{"formula": "MgSiO3 post-perovskite", "xc": "r2SCAN meta-GGA", "r²SCAN-calculated energy gap at room temperature [eV]": 4.94, "experimental value": "MgSiO3 (enstatite, Pbca): band gap = 8.8 eV (300 K, normal-incidence specular reflectance)"}